Simulation summary

We ran DFT-r2SCAN on In2Sr8P (C2/m, No. 12) and found that its net magnetic moment is 1.18 μB/formula unit. When Zr3Lu4O12 (P-1, No. 2) is calculated with DFT-r2SCAN, the total spin moment is 0.00 μB per formula unit. When ZrMnO2Br2 (Pmm2, No. 25) is calculated with LDA+U, the total magnetic moment is 0.00 μB/formula unit. We ran DFT-r2SCAN on Mn2Ti3ZrSc2P4 (Cm, No. 8) (remark: doubtful; another spin order may be lower) and found that its magnetic moment is 4.13 μB per formula unit. We ran DFT-HSE06 on Mg2Pu (Fd-3m, No. 227) (remark: another spin order may be lower) and found that its magnetic moment is 6.45 μB/formula unit. We ran r2SCANh on Ti3B8O6N8 (P-3, No. 147) and found that its net moment is 0.00 μB/formula unit. We ran DFT-HSE06 on MnSeO4 (Cmcm, No. 63) (remark: not the ground state) and found that its net magnetic moment is 5.00 μB per formula unit. When SnS (Ama2) is calculated with r2SCAN+rVV10, the total magnetic moment is 0.00 μB/formula unit. We ran DFT-PBE on Sr2MnGa3As4 (P2/m) (remark: another spin order may be lower) and found that its magnetic moment per formula unit is 4.0 μB. When EuOI (P4/nmm) is calculated with r2SCAN+rVV10 (remark: the magnetic order is undecided), the magnetic moment is 6.0 μB per formula unit. When Ga15HgCo4La5 (I4mm, No. 107) is calculated with DFT-PBE, the net magnetic moment is 0.00 μB per formula unit. When Al3GaSb4 (P-43m, No. 215) is calculated with r2SCAN+D4, the magnetic moment is 0.00 μB per formula unit. When MgMnPt2 (I4/mmm) is calculated with DFT-r2SCAN, the total spin moment per formula unit is 0.00 μB. When HfBr3 (P63/mcm) is calculated with r2SCAN+rVV10, the net moment m per formula unit is 0.00 μB. We ran DFT-r2SCAN on AuIr7Co (P-3m1, No. 164) and found that its net moment m per formula unit is 0.00 μB. When Zn2CdMg2Se5 (Imm2, No. 44) is calculated with r2SCANh, the net moment per formula unit is 0.00 μB. We ran r2SCAN+rVV10 on Ba5Ga4Se10 (Fmm2) and found that its magnetic moment is 0.00 μB/formula unit. We ran DFT-r2SCAN on CuLa2Ge2 (C2/m, No. 12) and found that its net moment per formula unit is 0.00 μB. We ran DFT-r2SCAN on IrHg3O6 (R-3c, No. 167) and found that its total spin moment is 0.00 μB per formula unit. We ran HISS on FeSrO6I (P312, No. 149) (remark: not the ground state) and found that its total magnetic moment is 5.00 μB per formula unit. We ran DFT-HSE06 on Al6Co5Pt (Cmmm, No. 65) and found that its magnetic moment is 3.88 μB/formula unit. We ran r2SCAN+rVV10 on Sn2MoHfSe8 (C2/m, No. 12) (remark: not the ground state) and found that its total magnetic moment is 1.90 μB/formula unit. When CrBeF6 (R-3, No. 148) is calculated with r2SCAN+U, the net moment m per formula unit is 2.0 μB. When MgYLiAs2 (P3m1, No. 156) is calculated with DFT-HSE06, the magnetic moment is 0.00 μB/formula unit. When BaCaTi2O6 (Amm2) is calculated with DFT-r2SCAN, the magnetic moment is 0.00 μB/formula unit. When Ga2Pt4Ru (Ibam, No. 72) is calculated with DFT-r2SCAN, the net magnetic moment is 0.73 μB/formula unit. When TiSe (P-6m2, No. 187) is calculated with DFT-r2SCAN, the total magnetic moment per formula unit is 0.00 μB. We ran r2SCAN+U+rVV10 on AgW2O2Br6 (Cm) and found that its net moment per formula unit is 0.00 μB. We ran DFT-HSE06 on V2ZrS2Se4 (C2, No. 5) (remark: another spin order may be lower) and found that its magnetic moment per formula unit is 2.11 μB. We ran DFT (LDA) on Mn2PbMgTe4 (R3m, No. 160) (remark: not the ground state) and found that its net moment is 10.0 μB/formula unit. When Ge3As2Se3 (P2, No. 3) is calculated with r2SCAN+rVV10, the magnetic moment is 0.00 μB/formula unit. When Zr2MoPd (Fm-3m) is calculated with DFT-r2SCAN, the total spin moment is 0.00 μB per formula unit.